ZrW3Te8 (space group Pm)
functional: rVV10
volume of the unit cell (12 atoms): 328.4 Å³

Eu2NH2 (space group P-3m1)
functional: DFT-r2SCAN
volume of the unit cell (5 atoms): 74.35 Å³

rock-salt ZrC (space group Fm-3m)
functional: DFT-PBEsol
volume of the unit cell (8 atoms): 101.8 Å³

B2 PdAl
functional: OFR2
volume of the unit cell (Z = 1): 28.13 Å³

MgSc4C2S (space group P-6m2)
functional: DFT-r2SCAN
volume of the unit cell (Z = 1): 140.8 Å³

YTiSb (space group P4/nmm)
functional: optB88-vdW
volume of the unit cell: 139.4 Å³
number of atoms in the cell: 6

Ti2CrMo3 (space group R-3m)
functional: DFT-PBEsol
volume of the unit cell (hexagonal axes): 280.3 Å³
number of formula units Z: 3
volume per atom: 15.57 Å³

CaPbSnSe3 (space group P3m1)
functional: r²SCAN+rVV10
volume of the unit cell (Z = 1): 164.9 Å³

Ga2AlP2Sb (space group P3m1)
functional: r²SCAN+rVV10
volume of the unit cell (6 atoms): 136.8 Å³
volume per atom: 22.80 Å³

Sr3HfNb2O9 (space group P4/mmm)
functional: CHGNet 0.3.0 (machine-learned potential)
volume of the unit cell (Z = 1): 208.5 Å³

cubic lithium niobate
functional: DFT-r2SCAN
volume of the unit cell: 60.74 Å³
number of formula units Z: 1

CaOsSi (space group P4/nmm)
functional: DFT-r2SCAN
volume of the unit cell (6 atoms): 121.4 Å³
volume per atom: 20.24 Å³

Sr2Th2FeIr5 (space group C2/m)
functional: DFT-r2SCAN
volume of the unit cell (20 atoms): 438.4 Å³

CdSbO2Cl (space group P21/m)
functional: OFR2
volume of the unit cell (10 atoms): 178.5 Å³
volume per atom: 17.85 Å³

Be2HfF8 (space group I41/acd)
functional: DFT-r2SCAN
volume of the unit cell (Z = 8): 1073 Å³

Mg3NiAs2O9 (space group C2/m)
functional: PBE+U
volume of the unit cell: 744.6 Å³
number of formula units Z: 4

Sc2GeS (space group R-3m)
functional: PET-OMat-S (machine-learned potential)
volume of the unit cell (hexagonal axes, Z = 3): 234.2 Å³

titanium diselenide (TiSe2) (space group R-3m)
functional: r²SCAN+rVV10
volume of the unit cell (hexagonal axes, Z = 3): 218.0 Å³

YGa2Si2 (space group C2/m)
functional: DFT-r2SCAN
volume of the unit cell: 189.0 Å³
number of formula units Z: 2

K3RhGe (space group P4/nmm)
functional: DFT-r2SCAN
volume of the unit cell (Z = 2): 449.4 Å³

NaPbTlBr6 (space group P312)
functional: DFT-PBEsol
volume of the unit cell: 301.7 Å³
number of formula units Z: 1
volume per atom: 33.53 Å³

Cs2NiAl4Si2 (space group Ccce)
functional: r²SCAN+rVV10
volume of the unit cell (Z = 4): 849.6 Å³
volume per atom: 23.60 Å³

Li2PdH4 (space group I4/mmm)
functional: r²SCAN+rVV10
volume of the unit cell: 128.9 Å³
number of atoms in the cell: 14
volume per atom: 9.210 Å³

Ga3Al2N2P3 (space group Cm)
functional: PET-OMat-S (machine-learned potential)
volume of the unit cell: 329.1 Å³
number of formula units Z: 2